MnPaReO6 (space group P-31c, trigonal) was studied in r2SCAN+U, where its total magnetic moment per atom equals 0.3 μB per atom.

Within PBEsol+SOC, CoNi4 (space group R-3m, rhombohedral) (-1.2% uniaxial strain along [0001]) is found to have a total magnetic moment per atom of 0.8 μB per atom.

Within r2SCAN, Ba2CuSi2O7 (space group P-421m) is found to have a total magnetic moment per atom of 0.1 μB per atom.

Li2NpF8 (space group I4/mmm) was studied in r2SCAN+U, where its total magnetic moment per atom equals 0.1 μB per atom.

a CdVO3(100) slab (space group Pnma, orthorhombic) (21.4 Å film) was studied in PBEsol, where its total magnetic moment per atom equals 0.2 μB per atom.

Within r2SCAN, LaCo3Ge2 (space group P63/mmc, hexagonal) is found to have a total magnetic moment per atom of 0.0 μB per atom.

EuAlH5 (space group P212121) was studied in r2SCAN, where its total magnetic moment per atom equals 1.0 μB per atom.

Cd3Fe5Ga4S16 (space group P1) was studied in r2SCAN (remark: the magnetic order is undecided), where its total magnetic moment per atom equals 0.1 μB per atom.

FeAl2 (space group Fmmm, orthorhombic) was studied in optB86b-vdW+SOC, where its total magnetic moment per atom equals 0.0 μB per atom.

In4Ta4MoSe10 (space group Amm2, orthorhombic) was studied in rev-vdW-DF2, where its total magnetic moment per atom equals 0.0 μB per atom.

Within rVV10, h-HoMnO3 (remark: in its own antiferromagnetic order; 4f moments left out) is found to have a total magnetic moment per atom of 0.0 μB per atom.

CdGa4ON4 (space group Cmc21, orthorhombic) was studied in r2SCAN, where its total magnetic moment per atom equals 0.0 μB per atom.

Within r2SCANh, chalcopyrite MgSiAs2 (space group I-42d, tetragonal) is found to have a total magnetic moment per atom of 0.0 μB per atom.

SrGa2Al2 (space group I4/mmm, tetragonal) was studied in r2SCAN, where its total magnetic moment per atom equals 0.0 μB per atom.

Au2InGa2 (space group P63/mmc, hexagonal) was studied in r2SCAN, where its total magnetic moment per atom equals 0.0 μB per atom.

Within r2SCAN+U, Na4CrV3O8 (space group C2/m) is found to have a total magnetic moment per atom of 0.1 μB per atom.

Within rev-vdW-DF2, telluronevskite (Bi3TeSe2) is found to have a total magnetic moment per atom of 0.0 μB per atom.

Within r2SCAN, CaMg2Pd (space group Cmcm, orthorhombic) is found to have a total magnetic moment per atom of 0.0 μB per atom.

Within r2SCAN, Eu2InSbO7 (space group Imma, orthorhombic) is found to have a total magnetic moment per atom of 1.1 μB per atom.

KCu2CrCl8 (space group P-1) was studied in r2SCAN+U+rVV10, where its total magnetic moment per atom equals 0.0 μB per atom.

Within r2SCAN, RbK2OsO4 (space group I-4m2, tetragonal) is found to have a total magnetic moment per atom of 0.0 μB per atom.

Within PBEsol, LuCo (space group Pm-3m, cubic) is found to have a total magnetic moment per atom of 0.1 μB per atom.

Within r2SCAN, the (010) surface of FeCr2S4 (space group C2/m) (6.2 Å film) is found to have a total magnetic moment per atom of 1.2 μB per atom.

Ag2CuAsS4 (space group I-4, tetragonal) was studied in HSE06, where its total magnetic moment per atom equals 0.0 μB per atom.

Within r2SCAN, VAuGa (space group P21/m) is found to have a total magnetic moment per atom of 0.0 μB per atom.

Within r2SCAN, Sr2NbO4Cl (space group Pbcm) is found to have a total magnetic moment per atom of 0.0 μB per atom.

Within r2SCAN, Ti2Co2Pt2ZnAl (space group P-4m2, tetragonal) is found to have a total magnetic moment per atom of 0.0 μB per atom.

Cr2AuSe4 (space group Fd-3m, cubic) was studied in r2SCAN+rVV10, where its total magnetic moment per atom equals 0.8 μB per atom.

Within r2SCAN, Sr2MnGaS5 (space group P1, triclinic) is found to have a total magnetic moment per atom of 0.0 μB per atom.

Zr4CoAg (space group P4/mmm) was studied in r2SCAN+rVV10, where its total magnetic moment per atom equals 0.2 μB per atom.

ScNb2C2N (space group I4/mmm, tetragonal) was studied in r2SCAN, where its total magnetic moment per atom equals 0.0 μB per atom.

Within r2SCAN, Co6Ni5Ir (space group Cmmm, orthorhombic) is found to have a total magnetic moment per atom of 1.3 μB per atom.